{"formula": "K3NpSb2Te6", "sg": "C2/m", "xc": "r2SCAN+rVV10", "modulus of the Np atomic spin moment with SO coupling [μ_B]": 3.70}
{"formula": "SnCdAsP", "sg": "I212121", "case": "tin vacancy defect, in the growth that favours it most", "xc": "r2SCAN+rVV10 with HSE06 band edges", "E_form at the VBM (q = +2) [eV]": 1.58, "E_form at the VBM (q = +1) [eV]": 1.73, "E_form at the VBM (q = 0) [eV]": 1.59, "E_form at the VBM (q = -1) [eV]": 2.93}